Calculated properties

formula	symmetry	method	result
GeRbSSe2Tl	C2/m	r2SCAN+rVV10	energy above hull 0.0 meV/atom; cohesive energy 3.39 eV/atom; density 5.05 g/cm³; formation energy with spin-orbit coupling -0.750 eV/atom
AsCoO6Rh	P-31c	r2SCAN+U	rms displacement at 298 K (Co, c) 0.072 Å; rms displacement at 298 K (Co, perpendicular to c) 0.067 Å; rms displacement at 298 K (Rh, c) 0.060 Å; rms displacement at 298 K (Rh, perpendicular to c) 0.048 Å; rms displacement at 298 K (As, c) 0.064 Å; rms displacement at 298 K (As, perpendicular to c) 0.053 Å
Ba2FeO6Sn	P4/mmm	hybrid DFT (HSE06)	sizes of the largest moments within atomic spheres (Fe) 3.59 μB
Ag2Cl2HgS	Cmc2_1	r2SCAN+rVV10	mean Bader basin volume (Ag) 20.9 Å³; mean Bader basin volume (Hg) 22.6 Å³; mean Bader basin volume (S) 24.2 Å³; mean Bader basin volume (Cl) 25.9 Å³